Li3MoO3Cl3 (space group R3) by GGA-PBEsol => calculated lowest direct bandgap 2.567 eV
tetragonal Sc5Ir4Si10(210) slab (space group P4/mbm, tetragonal), outermost layer Si, subsurface a half-occupied layer of Si, Si (out of ScSi), Ir (out of ScIr2), Si, Sc (out of ScSi), ScSi, a half-occupied layer of Si and Ir2Si by r²SCAN => workfunction 4.59 eV
Fr2PbBr2Cl2 (space group I4/mmm) by r²SCAN => r²SCAN bandgap excluding SOC 2.89 eV
P63/mmc Co(0001) on R-3m CdCl2(0001), fit 2 by r2SCAN+rVV10 => shortest film–substrate distance 2.58 Å, interface dipole (ID) 0.705 eV
tetragonal Au5Zn (space group P4/mmm, tetragonal) by r²SCAN (remark: metallic, and in good metals electrons carry most of the heat) => bulk-to-shear modulus ratio 7.84, v_l 3.16 km/s, transverse sound velocity 1.04 km/s, average sound velocity 1.19 km/s, Θ_D 138 K, glass limit of κ_lat 0.44 W m-1 K-1
orthorhombic BaLaAuTeSe2 (space group Cmcm, orthorhombic), Mg dopant on a La site, under the most favorable growth conditions for the defect by r2SCAN+rVV10 with HSE06 band edges => ΔH_f (E_F = E_VBM + E_g/2) 0.49 eV
monoclinic Sc3ZrCo (space group C2/m, monoclinic) by r²SCAN => formation energy -0.08 eV atom⁻¹
monoclinic BaLaAgO3 (space group P21/m, monoclinic), holes by HSE06 + SOC => peak thermoelectric power factor per relaxation time at 300 K 23 ×10¹⁰ W/(m K² s), peak thermoelectric power factor per relaxation time at 600 K 28 ×10¹⁰ W/(m K² s), peak thermoelectric power factor per relaxation time at 900 K 32 ×10¹⁰ W/(m K² s)